According to r2SCAN, rhombohedral Co2Fe7Y3 (R-3m) has a magnetic moment of 1.52 μB per atom.
At the r2SCAN level, cubic Co (Fm-3m) shows a magnetic moment of 1.84 μB per atom. Experiment gives it a saturation moment per atom of 1.7 μB (fcc, bulk phase value).
According to r2SCAN, orthorhombic CrYS3 (Pnma) has a magnetic moment of 0.00 μB per atom.
At the r2SCAN level, monoclinic MnSc2Mg2S6 (C2/m) shows a magnetic moment of 0.45 μB per atom.
According to r2SCAN+rVV10, rhombohedral ZrOSe (R-3m) has a magnetic moment of 0.00 μB per atom.
At the r2SCAN+U level, rhombohedral Ba3CrB3O9 (R-3) shows a magnetic moment of 0.19 μB per atom.
At the r2SCAN+rVV10 level, monoclinic Ce4N2Te2Se (C2/m) shows a magnetic moment of 0.43 μB per atom.
According to r2SCAN, MnNi6Zn2 (Fmmm) has a magnetic moment of 0.71 μB per atom.
At the r2SCAN level, tetragonal Al5Ir4Co (P4/mmm) shows a magnetic moment of 0.00 μB per atom.
At the r2SCAN level, monoclinic NbFeNaSe3 (P21/m) shows a magnetic moment of 0.00 μB per atom.
According to TPSS, trigonal ZnCoSr2O2S2 (P3m1) has a magnetic moment of 0.38 μB per atom.
At the r2SCAN level, orthorhombic Mn3V17Si12 (Amm2) shows a magnetic moment of 0.15 μB per atom.
At the r2SCAN+U level, orthorhombic VSc6Cu5O13 (Pmm2) (remark: the magnetic order is undecided) shows a magnetic moment of 0.08 μB per atom.
At the r2SCAN+rVV10 level, AcRhO3 (Pnma) shows a magnetic moment of 0.00 μB per atom.
According to HLE17, ZrTaCr2C4 (R-3m) has a magnetic moment of 0.57 μB per atom.
According to r2SCAN+rVV10, monoclinic V5FrTe8 (C2/m) has a magnetic moment of 0.72 μB per atom.